{"compound": "triclinic C16H13NO2", "space_group": "P-1, No. 2", "method": "DFT (r2SCAN)", "r2SCAN gap without SOC [eV]": 3.64}
{"compound": "trigonal ScBiSbO6", "space_group": "P-31c, No. 163", "method": "DFT (r2SCAN)", "unscreened free-carrier plasma energy ħω_p [eV]": 2.04, "smallest principal Drude plasma energy ħω_p [eV]": 1.74, "lowest-energy plasmon [eV]": 1.08, "above-plasmon transparency window width [eV]": 0.00, "absorptance averaged over the solar spectrum in the opaque limit [%]": 78, "VLT (10 nm film) [%]": 70}
{"compound": "monoclinic Zn11ScGe", "space_group": "C2/m, No. 12", "method": "DFT (r2SCAN)", "formation energy per atom [eV atom⁻¹]": -0.08}
{"compound": "TiCoAs", "space_group": "Pnma", "system": "electrons", "method": "HSE06+SOC", "S at carrier concentration 1e+18 cm⁻³ and T = 300 K [μV/K]": -11, "S at carrier concentration 1e+19 cm⁻³ and T = 300 K [μV/K]": -12, "S at carrier concentration 1e+20 cm⁻³ and T = 300 K [μV/K]": -19, "S at carrier concentration 1e+21 cm⁻³ and T = 300 K [μV/K]": -30}
{"compound": "triclinic CF5NS2", "space_group": "P-1, No. 2", "method": "r2SCAN+D3(BJ)", "frequency of the lowest Γ-point optical mode (negative values denote imaginary frequencies) [1/cm]": 31.81}
{"compound": "tetragonal MgPb4SeS4", "space_group": "I4/m, No. 87", "system": "gap: HSE06, wavelength: 589, thickness: 500", "method": "r2SCAN+rVV10 with independent particles and HSE06's gap, at long wavelengths", "n(0) (IPA)": 3.34, "long-wavelength birefringence in the independent-particle approximation": 0.020}
{"compound": "triclinic C15H16N2O2", "space_group": "P-1, No. 2", "method": "r2SCAN+rVV10", "mean C Bader volume [Å3]": 10.3, "mean H Bader volume [Å3]": 5.8, "mean O Bader volume [Å3]": 17.2, "mean N Bader volume [Å3]": 15.5}
{"compound": "ErSnGe", "space_group": "Cmcm", "method": "DFT (r2SCAN)", "formation energy per atom [eV atom⁻¹]": -0.65}
{"compound": "(0 1 0)-oriented orthorhombic ordered Mg0.5Cd0.5Te surface", "space_group": "Pmn21, No. 31", "system": "outermost layer MgTe, subsurface MgTe, from the bulk band edges", "method": "hybrid DFT (HSE06)", "conduction band minimum below the vacuum level [eV]": 3.72}
{"compound": "monoclinic BeMgSe2", "space_group": "Cm, No. 8", "method": "mBEEF", "remark": "doubtful: it includes the strain energy of another functional's geometry", "formation energy per atom [eV atom⁻¹]": -1.10}
{"compound": "trigonal Mo2Ta2CN3", "space_group": "P3m1, No. 156", "system": "-0.5% uniaxial strain parallel to [0001]", "method": "PET-MAD-S 1.6 (machine-learned potential)", "V/N [Å³ per atom]": 10.6}
{"compound": "monoclinic V2OF7", "space_group": "Cm, No. 8", "method": "r2SCAN+U+rVV10 and HSE06", "εs": 7.5}